When PrCo12B6 [R-3m] is calculated with r²SCAN, the theoretical density is 8.03 g/cc, the formation energy with respect to competing phases is -5 meV per atom and the D(EF) is 0.54 per eV per atom.

When CeB4 [P4/mbm] is calculated with GGA-PBEsol, the theoretical density is 5.93 g/cc, the formation energy with respect to competing phases is -125 meV per atom and the D(EF) is 0.62 per eV per atom. In experiments on it, the density is 5.74 g/cm³ (theoretical density).

When HfAl4GeSb [Amm2] is calculated with r²SCAN, the theoretical density is 5.41 g/cc, the formation energy with respect to competing phases is 57 meV per atom, the atomisation energy per atom is 4.15 eV per atom and the D(EF) is 0.20 per eV per atom.

We ran r²SCAN+rVV10 on orthorhombic Sb2Se3 and found that its theoretical density is 5.74 g/cc, its formation energy with respect to competing phases is -51 meV per atom and its atomisation energy per atom is 3.03 eV per atom. Experiment gives Sb2Se3 (Pnma) a density of 5.81 g/cm³ (orthorhombic) and a cohesive energy of 2.82 eV per atom (heats of formation).

When monoclinic Be2Si2AsP3 [C2] is calculated with r²SCAN+rVV10, the theoretical density is 2.93 g/cc, the formation energy with respect to competing phases is 4 meV per atom and the atomisation energy per atom is 4.30 eV per atom.

When Ge0.3As0.34Te0.36 glass is calculated with r²SCAN+rVV10 (remark: a learned potential made the glass), the density (d) is 5.232 g/cc, the elastic modulus is 27.645 GPa, the ⟨CN⟩ is 2.960, the average bond distance is 2.579 Å and the formation energy is 0.076 eV per atom.

When Nb3AsN [Pm-3m] is calculated with r²SCAN, the theoretical density is 8.172 g/cc, the mean nearest-neighbor separation is 2.280 Å, the cell length a is 4.212 Å and the average As-site bond length (12 nearest neighbors) is 2.978 Å.

When Al4GeO8 [C2/m] is calculated with r²SCAN, the theoretical density is 3.99 g/cc, the formation energy with respect to competing phases is 16 meV per atom and the atomisation energy per atom is 6.11 eV per atom. In experiments on Al4GeO8 (phase not stated), the density is 3.63 g/cm³.

We ran r²SCAN on cubic GaPtCa [P2_13] and found that its theoretical density is 7.25 g/cc, its formation energy with respect to competing phases is 97 meV per atom, its atomisation energy per atom is 4.43 eV per atom and its D(EF) is 0.37 per eV per atom.

We ran r²SCAN+rVV10 on monoclinic Be2GeSiN4 [Pc] and found that its theoretical density is 4.15 g/cc, its formation energy with respect to competing phases is 3 meV per atom and its atomisation energy per atom is 5.61 eV per atom.

When tetragonal Sn4RuMn [I422] is calculated with r²SCAN, the theoretical density is 8.73 g/cc, the formation energy with respect to competing phases is 39 meV per atom, the atomisation energy per atom is 3.80 eV per atom and the D(EF) is 0.42 per eV per atom.

We ran r²SCAN on tetragonal Ga3Co4Cr4 [I4/mmm] and found that its theoretical density is 8.22 g/cc, its atomisation energy per atom is 3.81 eV per atom and its D(EF) is 0.40 per eV per atom.

When Sn0.52Ga0.2W0.19Zn0.09O2 glass is calculated with r²SCAN+rVV10 (remark: a learned potential made the glass), the density (d) is 6.243 g/cc, the elastic modulus is 99.728 GPa, the average coordination number of the cations is 5.289, the average bond distance is 1.982 Å and the formation energy is -1.881 eV per atom.

When hexagonal AlLaO3 [P6_3/mmc] is calculated with r²SCAN, the theoretical density is 5.24 g/cc, the formation energy with respect to competing phases is 296 meV per atom and the atomisation energy per atom is 6.53 eV per atom. As measured, AlLaO3 (perovskite, R-3c) has a density of 6.532 g/cm³ (from unit-cell volume).

When tetragonal Ag2CaSi2 [P4/nmm] is calculated with r²SCAN, the theoretical density is 5.37 g/cc.

When cubic Ir7Ti [Fm-3m] ((001) in-plane biaxial strain of +2%) is calculated with r²SCAN, the theoretical density is 19.86 g/cc, the mean nearest-neighbor separation is 2.726 Å, the minimum first-shell distance around Ir is 2.726 Å, the largest Ir–ligand distance in the first coordination shell is 2.774 Å and the strain perpendicular to the (001) plane is -1.597 %.

When RbLiMoO4 [I-4] is calculated with r²SCAN, the theoretical density is 3.237 g/cc, the mean nearest-neighbor separation is 1.958 Å, the cell length a is 5.768 Å, the c is 7.782 Å and the average Mo-site bond length (4 nearest neighbors) is 1.768 Å.

We ran r²SCAN on La2ZrCo9 [R-3m] and found that its theoretical density is 8.38 g/cc.

We ran r²SCAN on Ti0.58Ca0.24W0.06Si0.12 glass (remark: a learned potential made the glass; the alloy has partly unmixed) and found that its mass per unit volume is 3.91 g/cc.

We ran r²SCAN+rVV10 on As4S5 [P21/m] and found that its theoretical density is 3.36 g/cc, its formation energy with respect to competing phases is 9 meV per atom and its atomisation energy per atom is 3.23 eV per atom. Experimentally, it has a density of 3.385 g/cm³ (uzonite).

When tetragonal CrTi2Mg [P4/mmm] is calculated with r²SCAN, the theoretical density is 4.253 g/cc, the mean nearest-neighbor separation is 2.699 Å, the cell length a is 3.071 Å, the c is 7.121 Å and the average Cr-site bond length (8 nearest neighbors) is 2.574 Å.

We ran r²SCAN on tetragonal Fe5YGe [P4/nmm] and found that its theoretical density is 7.02 g/cc, its formation energy with respect to competing phases is 74 meV per atom, its atomisation energy per atom is 4.68 eV per atom and its D(EF) is 0.78 per eV per atom.

We ran r²SCAN+U on monoclinic Mo8O21 [Pc] and found that its theoretical density is 4.41 g/cc and its formation energy with respect to competing phases is 82 meV per atom.

We ran r²SCAN+rVV10 on amorphous Hf52Nb23Al14La11 oxide (remark: a learned potential made the glass) and found that its mass per unit volume is 7.15 g/cc.

We ran r²SCAN+rVV10 on orthorhombic Zn4CdSe4S [Imm2] and found that its theoretical density is 5.23 g/cc, its formation energy with respect to competing phases is 13 meV per atom and its atomisation energy per atom is 3.01 eV per atom.

When orthorhombic NiMg2O4 [Cmmm] is calculated with r²SCAN, the theoretical density is 4.09 g/cc and the atomisation energy per atom is 4.93 eV per atom.

We ran r²SCAN on hexagonal ScU2B6C3 [P6/mmm] and found that its theoretical density is 8.16 g/cc.

We ran r²SCAN+U on monoclinic InPtFeO5 [Cm] and found that its theoretical density is 8.27 g/cc and its formation energy with respect to competing phases is 80 meV per atom.

We ran r²SCAN+rVV10 on cubic In4GeTe3S [Pa-3] and found that its theoretical density is 5.93 g/cc, its formation energy with respect to competing phases is 24 meV per atom and its atomisation energy per atom is 3.23 eV per atom.

When orthorhombic Au3RhNb10Ta2 [Pmmm] is calculated with r²SCAN, the theoretical density is 11.73 g/cc, the formation energy with respect to competing phases is 17 meV per atom, the atomisation energy per atom is 6.17 eV per atom and the D(EF) is 1.33 per eV per atom.

When hexagonal Bi2ZrTi3P2 [P-6m2] (ordering with P3m1 symmetry, 23% of pairs unlike) is calculated with r²SCAN, the theoretical density is 7.570 g/cc and the mean nearest-neighbor separation is 2.596 Å.

When monoclinic CdAgICl2 [Cm] is calculated with GGA-PBEsol, the theoretical density is 4.837 g/cc, the mean nearest-neighbor separation is 2.621 Å, the cell length a is 18.36 Å, the cell length b is 4.045 Å, the c is 8.011 Å and the angle β between the conventional lattice vectors a and c is 105.2 deg.